DFT results

Nb3TeI7 (P3m1) by HSE06 + SOC -> number density of carriers of each sign without doping at 600 K 6e+15 cm⁻³, number density of carriers of each sign without doping at 900 K 4.8e+17 cm⁻³
TiWMoCr (F-43m) by r²SCAN -> D(EF) 0.79 per eV per atom
Na3GaAs2 (Ibam) by HSE -> computed direct band gap 1.47 eV, computed band gap with SOC 1.40 eV
Tb3ONSe2 (C2/m), Tb monovacancy (V(Tb)), Wyckoff position 4i (0.19, 0, 0.68) by r²SCAN with HSE06 band edges (remark: 4f levels left out) -> (+3/+2) triple donor level above the valence band 0.36 eV, (+3/+2) triple donor level below the conduction band 2.57 eV, (+2/+1) double donor level above the valence band 0.39 eV, (+2/+1) double donor level below the conduction band 2.55 eV, (-2/-3) triple acceptor level above the valence band 1.44 eV, (-2/-3) triple acceptor level below the conduction band 1.49 eV
Li4Tl3Sn (I4/mmm) by r²SCAN -> 6s-projected electron count per Tl site in the occupied bands 1.5, barycentre of the filled part of the Tl 6s band referenced to the Fermi energy -6.41 eV, 6p-projected electron count per Tl site in the occupied bands 2.2, barycentre of the filled part of the Tl 6p band referenced to the Fermi energy -2.36 eV, 5s-projected electron count per Sn site in the occupied bands 1.5, barycentre of the filled part of the Sn 5s band referenced to the Fermi energy -6.97 eV
SrCdBi2 (I4/mmm) by r²SCAN -> enthalpy of formation -0.58 eV atom⁻¹
CsK7Si8 (Pa-3) by r²SCAN -> atomic volume 34.4 Å³ per atom
orthorhombic Zn2SnO4(101) [spinel (111)]/hexagonal MoS2(0001) stack by r²SCAN+rVV10 -> W_sep 0.445 J/m², minimum interfacial distance 2.49 Å, interface dipole potential step ΔV 1.88 eV
Al4CON2 (I-42m), holes by r²SCAN + SOC -> 900 K Seebeck coefficient when doped to 1e+18 carriers per cubic centimeter 744 uV/K, 900 K Seebeck coefficient when doped to 1e+19 carriers per cubic centimeter 546 uV/K, 900 K Seebeck coefficient when doped to 1e+20 carriers per cubic centimeter 350 uV/K, 900 K Seebeck coefficient when doped to 1e+21 carriers per cubic centimeter 166 uV/K
Ba6IrIn2 (P21/c) by r²SCAN -> site-resolved magnetic moment (Ir) 0.08 Bohr magnetons, site-resolved magnetic moment (In) 0.42 Bohr magnetons
LaSc5Rh4 (P4/mmm) by r²SCAN+rVV10 -> density 6.78 g/cm3, energy above the convex hull of competing phases 31 meV per atom, energy of cohesion 5.68 eV atom⁻¹, density of states at the Fermi level 0.51 per eV per atom
PtGe2 (platinum digermanide) (Fm-3m), same cell size and shape as PtSn2 by rev-vdW-DF2 (remark: without LO-TO splitting) -> highest optical phonon frequency at Γ 74 cm⁻¹